1. C2SO4F4 in P21/c, No. 14: r²SCAN+rVV10 volume of the conventional unit cell 561.4 Å³, number of formula units Z 4
2. Ta2Ni3 in P4/nmm, No. 129: r²SCAN+rVV10 unit cell volume (Z = 2) 133.2 Å³
3. Mg2Hg3Te4Se in I-4m2, No. 119: DFT-PBEsol unit-cell volume 650.1 Å³, number of atoms in the cell 20, volume per atom 32.51 Å³
4. L12 TaCo3: PET-OMat-S (machine-learned potential) unit cell volume 48.05 Å³, number of atoms in the cell 4
5. Mg8Cu8GaSn7 in F-43m, No. 216: DFT (r2SCAN) conventional cell volume (Z = 4) 1861 Å³
6. SbGa3N3As in Cm, No. 8: HISS volume of the conventional unit cell (Z = 2) 237.1 Å³
7. Li2BaS2 in I4/mmm, No. 139: DFT (r2SCAN) volume of the conventional unit cell (Z = 2) 202.7 Å³
8. Mg6VO8 in Fm-3m, No. 225: r²SCAN+U cell volume 592.8 Å³, number of atoms in the cell 60